Compound; Symmetry; Theory; Result
MnCu; P4/mmm; LDA; net moment 0.00 μB/formula unit
Zn2WO4; C222_1; r²SCAN+U; total magnetic moment 0.00 μB/formula unit